DFT results

A C substitutional on N in wurtzite gallium nitride was studied in r2SCAN with HSE06 band edges, where its 0–0 transition energy for electron capture starting from charge state 0 equals 2.23 eV, its Franck–Condon shift for electron capture at charge 0 equals 0.35 eV, its ⟨ħω⟩ (e⁻ capture, initial q = 0) equals 64 meV, its Huang–Rhys factor (lower bound) for electron capture in the 0 charge state equals 5.4, its classical energy barrier to non-radiative electron capture by the defect in charge state 0 equals 2.56 eV and its PL band maximum ħω_max for radiative capture of a CBM electron in charge state 0 equals 1.88 eV.

Within r2SCAN+rVV10 with HSE06 band edges, H at an interstitial site in N2O2Pt [R-3m, no. 166] is found to have a zero-phonon line for hole capture in charge state 0 of 2.17 eV and a reorganization energy for hole capture by the q = 0 defect of 1.66 eV.

H at an interstitial site in CuOSeY [P4/nmm, no. 129] was studied in r2SCAN with HSE06 band edges, where its 0–0 transition energy for electron capture starting from charge state 0 equals 1.25 eV, its Franck–Condon shift for electron capture at charge 0 equals 0.38 eV, its ⟨ħω⟩ (e⁻ capture, initial q = 0) equals 95 meV, its classical energy barrier to non-radiative electron capture by the defect in charge state 0 equals 0.50 eV, its PL band maximum ħω_max for radiative capture of a CBM electron in charge state 0 equals 0.87 eV and its full width at half maximum of the emission band at room temperature for electron capture at charge 0 equals 0.46 eV.

Within r2SCAN with HSE06 band edges, a Cr substitutional on Zr in strontium hexafluorozirconate [Cmme, no. 67] is found to have a 0–0 transition energy for electron capture starting from charge state 0 of 4.92 eV, a Franck–Condon shift for electron capture at charge 0 of 2.16 eV, a ⟨ħω⟩ (e⁻ capture, initial q = 0) of 56 meV, a Huang–Rhys factor (lower bound) for electron capture in the 0 charge state of 38.4, a classical energy barrier to non-radiative electron capture by the defect in charge state 0 of 0.88 eV and a PL band maximum ħω_max for radiative capture of a CBM electron in charge state 0 of 2.76 eV.

A C substitutional on Mg in magnesium oxide [Fm-3m, no. 225] was studied in r2SCAN with HSE06 band edges (remark: further charges may be stable), where its 0–0 transition energy for electron capture starting from charge state +2 equals 3.69 eV, its Franck–Condon shift for electron capture at charge +2 equals 2.16 eV and its full width at half maximum of the emission band at room temperature for electron capture at charge +2 equals 1.06 eV.

Within r2SCAN+rVV10 with HSE06 band edges, a Re substitutional on Mo in 2H-molybdenum disulfide [P6_3/mmc, no. 194] is found to have a zero-phonon line for hole capture in charge state 0 of 1.07 eV, a reorganization energy for hole capture by the q = 0 defect of 0.17 eV, a mean phonon energy ħω for hole capture at q = 0 of 24 meV, a Huang–Rhys factor (lower bound) for hole capture in the 0 charge state of 7.2, a ΔE_b (classical, nonradiative hole capture, q = 0) of 1.19 eV and an emission maximum assuming radiative hole capture by a center of charge 0 of 0.90 eV.

Within r2SCAN with HSE06 band edges, V on Ca's site in Ca2Ge [Pnma] (site 4c at 0.15 0.25 0.58) is found to have a 0–0 transition energy for electron capture starting from charge state +1 of 0.58 eV, a Franck–Condon shift for electron capture at charge +1 of 0.22 eV, a ⟨ħω⟩ (e⁻ capture, initial q = +1) of 18 meV, a Huang–Rhys factor (lower bound) for electron capture in the +1 charge state of 12.0, a classical energy barrier to non-radiative electron capture by the defect in charge state +1 of 0.15 eV and a PL band maximum ħω_max for radiative capture of a CBM electron in charge state +1 of 0.36 eV.

Within r2SCAN+rVV10 with HSE06 band edges, a Ba substitutional on In in zinc-blende indium phosphide is found to have a zero-phonon line for hole capture in charge state -1 of 0.80 eV and a mean phonon energy ħω for hole capture at q = -1 of 17 meV.

Ga on the La site in orthorhombic perovskite lanthanum gallate was studied in r2SCAN with HSE06 band edges, where its zero-phonon line for hole capture in charge state -2 equals 3.46 eV, its reorganization energy for hole capture by the q = -2 defect equals 1.60 eV, its mean phonon energy ħω for hole capture at q = -2 equals 36 meV, its Huang–Rhys factor (lower bound) for hole capture in the -2 charge state equals 44.4, its ΔE_b (classical, nonradiative hole capture, q = -2) equals 0.54 eV and its emission maximum assuming radiative hole capture by a center of charge -2 equals 1.86 eV.

Sr on the Y site in strontium yttrium oxide [Fd-3m, no. 227] was studied in r2SCAN with HSE06 band edges (remark: further charges may be stable), where its 0–0 transition energy for electron capture starting from charge state 0 equals 4.37 eV, its Franck–Condon shift for electron capture at charge 0 equals 0.90 eV, its ⟨ħω⟩ (e⁻ capture, initial q = 0) equals 44 meV, its Huang–Rhys factor (lower bound) for electron capture in the 0 charge state equals 20.3, its classical energy barrier to non-radiative electron capture by the defect in charge state 0 equals 3.35 eV and its PL band maximum ħω_max for radiative capture of a CBM electron in charge state 0 equals 3.47 eV.

Within r2SCAN+rVV10 with HSE06 band edges, a S vacancy in strontium indium sulfide [Fddd, no. 70] (site 32h at 0.0 0.09 0.5) (remark: further charges may be stable) is found to have a zero-phonon line for hole capture in charge state +1 of 1.85 eV, a reorganization energy for hole capture by the q = +1 defect of 1.47 eV, a mean phonon energy ħω for hole capture at q = +1 of 14 meV, a Huang–Rhys factor (lower bound) for hole capture in the +1 charge state of 106.5 and a ΔE_b (classical, nonradiative hole capture, q = +1) of 0.02 eV.

Within r2SCAN+rVV10 with HSE06 band edges, a Sb substitutional on Sn in chalcopyrite As2MgSn is found to have a zero-phonon line for hole capture in charge state 0 of 1.11 eV, a reorganization energy for hole capture by the q = 0 defect of 0.19 eV, a mean phonon energy ħω for hole capture at q = 0 of 24 meV, a Huang–Rhys factor (lower bound) for hole capture in the 0 charge state of 7.9, a ΔE_b (classical, nonradiative hole capture, q = 0) of 1.16 eV and an emission maximum assuming radiative hole capture by a center of charge 0 of 0.93 eV.

Ti on the Mg site in ilmenite-type magnesium titanate was studied in r2SCAN with HSE06 band edges (remark: further charges may be stable), where its zero-phonon line for hole capture in charge state +1 equals 3.93 eV, its reorganization energy for hole capture by the q = +1 defect equals 0.70 eV, its mean phonon energy ħω for hole capture at q = +1 equals 83 meV, its Huang–Rhys factor (lower bound) for hole capture in the +1 charge state equals 8.4 and its emission maximum assuming radiative hole capture by a center of charge +1 equals 3.23 eV.

Interstitial O in Ba2HfO4 [I4/mmm, no. 139] was studied in r2SCAN with HSE06 band edges, where its 0–0 transition energy for electron capture starting from charge state -1 equals 2.72 eV and its Franck–Condon shift for electron capture at charge -1 equals 2.16 eV.

H at an interstitial site in sulvanite Cu3S4V [P-43m, no. 215] was studied in r2SCAN with HSE06 band edges, where its 0–0 transition energy for electron capture starting from charge state +1 equals 1.14 eV, its Franck–Condon shift for electron capture at charge +1 equals 0.15 eV, its ⟨ħω⟩ (e⁻ capture, initial q = +1) equals 59 meV, its classical energy barrier to non-radiative electron capture by the defect in charge state +1 equals 1.67 eV, its PL band maximum ħω_max for radiative capture of a CBM electron in charge state +1 equals 0.99 eV and its full width at half maximum of the emission band at room temperature for electron capture at charge +1 equals 0.24 eV.

Interstitial Ca in calcium metavanadate [C2/m, no. 12] was studied in r2SCAN with HSE06 band edges (remark: further charges may be stable), where its zero-phonon line for hole capture in charge state +1 equals 3.19 eV, its reorganization energy for hole capture by the q = +1 defect equals 0.44 eV, its mean phonon energy ħω for hole capture at q = +1 equals 84 meV, its Huang–Rhys factor (lower bound) for hole capture in the +1 charge state equals 5.2, its ΔE_b (classical, nonradiative hole capture, q = +1) equals 4.32 eV and its emission maximum assuming radiative hole capture by a center of charge +1 equals 2.75 eV.

A Sb substitutional on Sn in Cd2P4SiSn [I-4, no. 82] was studied in r2SCAN with HSE06 band edges, where its zero-phonon line for hole capture in charge state 0 equals 1.42 eV, its reorganization energy for hole capture by the q = 0 defect equals 0.23 eV, its mean phonon energy ħω for hole capture at q = 0 equals 35 meV, its Huang–Rhys factor (lower bound) for hole capture in the 0 charge state equals 6.5, its ΔE_b (classical, nonradiative hole capture, q = 0) equals 1.54 eV and its emission maximum assuming radiative hole capture by a center of charge 0 equals 1.19 eV.

A Eu substitutional on Pt in Pt3Se8Ta2 [Pbam, no. 55] (site 2a at 0 0 0) was studied in r2SCAN with HSE06 band edges, where its zero-phonon line for hole capture in charge state 0 equals 0.71 eV, its reorganization energy for hole capture by the q = 0 defect equals 0.07 eV, its emission maximum assuming radiative hole capture by a center of charge 0 equals 0.64 eV and its emission FWHM at room temperature for hole capture in charge state 0 equals 0.15 eV.

Within r2SCAN+rVV10 with HSE06 band edges, a Zn vacancy in defect chalcopyrite zinc aluminum telluride (remark: further charges may be stable) is found to have a 0–0 transition energy for electron capture starting from charge state -1 of 1.47 eV, a Franck–Condon shift for electron capture at charge -1 of 0.23 eV, a ⟨ħω⟩ (e⁻ capture, initial q = -1) of 26 meV, a Huang–Rhys factor (lower bound) for electron capture in the -1 charge state of 8.7, a classical energy barrier to non-radiative electron capture by the defect in charge state -1 of 1.66 eV and a PL band maximum ħω_max for radiative capture of a CBM electron in charge state -1 of 1.24 eV.

Interstitial Y in La3O6Y [R-3, no. 148] was studied in r2SCAN with HSE06 band edges (remark: further charges may be stable), where its zero-phonon line for hole capture in charge state +2 equals 3.99 eV, its reorganization energy for hole capture by the q = +2 defect equals 0.91 eV, its mean phonon energy ħω for hole capture at q = +2 equals 43 meV, its Huang–Rhys factor (lower bound) for hole capture in the +2 charge state equals 21.0, its ΔE_b (classical, nonradiative hole capture, q = +2) equals 2.62 eV and its emission maximum assuming radiative hole capture by a center of charge +2 equals 3.08 eV.

Al on Mg's site in MgCN2 [R-3m] was studied in r2SCAN with HSE06 band edges, where its zero-phonon line for hole capture in charge state 0 equals 3.45 eV, its reorganization energy for hole capture by the q = 0 defect equals 2.19 eV, its mean phonon energy ħω for hole capture at q = 0 equals 103 meV, its Huang–Rhys factor (lower bound) for hole capture in the 0 charge state equals 21.2, its ΔE_b (classical, nonradiative hole capture, q = 0) equals 0.18 eV and its emission maximum assuming radiative hole capture by a center of charge 0 equals 1.27 eV.

Within r2SCAN with HSE06 band edges, O vacancy in 2H-BaNiO3 [P63/mmc] is found to have a zero-phonon line for hole capture in charge state 0 of 1.79 eV, a reorganization energy for hole capture by the q = 0 defect of 0.61 eV, a mean phonon energy ħω for hole capture at q = 0 of 51 meV, a Huang–Rhys factor (lower bound) for hole capture in the 0 charge state of 11.8, a ΔE_b (classical, nonradiative hole capture, q = 0) of 0.58 eV and an emission maximum assuming radiative hole capture by a center of charge 0 of 1.18 eV.

Within r2SCAN+rVV10 with HSE06 band edges, a Zn vacancy in BaS4SnZn [Fdd2, no. 43] (site 16b at 0.07 0.13 0.21) (remark: further charges may be stable) is found to have a 0–0 transition energy for electron capture starting from charge state -1 of 1.75 eV, a Franck–Condon shift for electron capture at charge -1 of 0.59 eV, a ⟨ħω⟩ (e⁻ capture, initial q = -1) of 28 meV, a Huang–Rhys factor (lower bound) for electron capture in the -1 charge state of 21.3, a classical energy barrier to non-radiative electron capture by the defect in charge state -1 of 0.57 eV and a PL band maximum ħω_max for radiative capture of a CBM electron in charge state -1 of 1.16 eV.

Within r2SCAN with HSE06 band edges, S on the As site in silver thioarsenate [Pmn2_1, no. 31] is found to have a 0–0 transition energy for electron capture starting from charge state +1 of 0.84 eV, a Franck–Condon shift for electron capture at charge +1 of 0.84 eV, a ⟨ħω⟩ (e⁻ capture, initial q = +1) of 28 meV and a classical energy barrier to non-radiative electron capture by the defect in charge state +1 of 0.00 eV.

Within DD-RSH-CAM, a Fe substitutional on Sr in cubic strontium titanate [Pm-3m, no. 221] (remark: further charges may be stable; The perfect crystal gains by a distortion that a defect or a carrier set off in another calculation, so it is probably unstable at 0 K, and these numbers are for the undistorted form) is found to have a zero-phonon line for hole capture in charge state 0 of 2.64 eV, a reorganization energy for hole capture by the q = 0 defect of 1.41 eV, a mean phonon energy ħω for hole capture at q = 0 of 57 meV, a ΔE_b (classical, nonradiative hole capture, q = 0) of 0.27 eV, an emission maximum assuming radiative hole capture by a center of charge 0 of 1.23 eV and an emission FWHM at room temperature for hole capture in charge state 0 of 0.75 eV.

Within r2SCAN with HSE06 band edges, a Li substitutional on Mg in ordered Mg0.2Zn0.8S [P3m1, no. 156] (site 1a at 0 0 0) (remark: further charges may be stable) is found to have a 0–0 transition energy for electron capture starting from charge state 0 of 2.97 eV, a Franck–Condon shift for electron capture at charge 0 of 0.49 eV, a ⟨ħω⟩ (e⁻ capture, initial q = 0) of 39 meV, a Huang–Rhys factor (lower bound) for electron capture in the 0 charge state of 12.6, a classical energy barrier to non-radiative electron capture by the defect in charge state 0 of 3.11 eV and a PL band maximum ħω_max for radiative capture of a CBM electron in charge state 0 of 2.48 eV.